DFT results

[r²SCAN] LiLuPtPb [F4̄3m]: unit-cell volume = 302.4 Å³, number of atoms in the cell = 16